{"compound": "ScAgZn2", "space_group": "F-43m", "system": "Mg substituting for Ag, 1 in 8", "method": "r²SCAN", "substitution energy E_sub [eV]": 0.33}